[r2SCAN+rVV10] 2D heterostructure PbFI/BiClTe: binding energy Eb = 10.06 meV/Å², vertical distance between the layers = 3.818 Å